Computed values

When Tl3Cu2SnBr9 in P-3m1 is calculated with r2SCAN+rVV10, the total magnetic moment is 0.37 μB per formula unit.
We ran DFT-r2SCAN on Ti2CrIr in P4/mmm and found that its net magnetic moment is 0.86 μB/formula unit.
When BaLaMgTaO6 in P21/m is calculated with DFT-r2SCAN, the total magnetic moment is 0.00 μB/formula unit.
When Mn3FeGeAs in Pmm2 is calculated with DFT-r2SCAN, the total spin moment per formula unit is 5.6 μB.
We ran r2SCAN+rVV10 on K3PdF5 in P4/mbm and found that its magnetic moment is 0.00 μB/formula unit.
We ran DFT-r2SCAN on Ba12CaAu6 in Im-3 and found that its net magnetic moment is 0.67 μB per formula unit.
When MoAs2O7 in P2_1/c is calculated with r2SCAN+D4, the total magnetic moment is 0.00 μB/formula unit.
When Al2Cr2S5 in P1 is calculated with DFT-r2SCAN, the net magnetic moment is 0.00 μB/formula unit.
When Ti4Ta2Ni7 in R-3m is calculated with DFT-r2SCAN (remark: the magnetic order is undecided), the magnetic moment is 0.00 μB/formula unit.
We ran DFT-r2SCAN on Ca4HfAs4 in P-42_1c and found that its total magnetic moment is 0.00 μB per formula unit.
When MnCdNi2 in I4/mmm is calculated with DFT-HSE06, the total magnetic moment is 0.00 μB/formula unit.
We ran DFT-r2SCAN on LuAg2 in P6_222 and found that its total magnetic moment is 0.00 μB/formula unit.
When ZrCrN2 in P-6m2 is calculated with DFT-r2SCAN (remark: not the ground state), the total magnetic moment is 3.23 μB per formula unit.
When BaAlRhO4 in P2_1/m is calculated with DFT-r2SCAN, the total magnetic moment is 0.00 μB per formula unit.
When MnAs in P6_3/mmc is calculated with DFT-r2SCAN, the net magnetic moment is 3.95 μB per formula unit.
We ran DFT-r2SCAN on FeNiB in Fmmm and found that its magnetic moment per formula unit is 2.5 μB.
When CePt4In in F-43m is calculated with DFT-r2SCAN, the total magnetic moment is 0.00 μB per formula unit.
When CoIn8 in P-62m is calculated with DFT-r2SCAN, the magnetic moment is 0.00 μB/formula unit.
When Ni6O7 in C2/m is calculated with r2SCAN+U, the net magnetic moment is 0.00 μB per formula unit.
We ran DFT-PBEsol on Mn2IrPtSn2 in P-4m2 (remark: doubtful; another spin order may be lower) and found that its net moment is 6.76 μB/formula unit.
When SiMnSe4 in C2/m is calculated with DFT-HSE06 (remark: another spin order may be lower), the net magnetisation per formula unit is 2.99 μB.
When PuMg7B16 in P6/mmm is calculated with DFT-r2SCAN, the magnetic moment is 0.00 μB/formula unit.
When Zr4Ti3Mn5V4 in I4mm is calculated with DFT-PBEsol, the magnetic moment per formula unit is 0.15 μB.
When K3Mo2O7 in I4/mmm is calculated with r2SCAN+rVV10, the total spin moment is 0.00 μB/formula unit.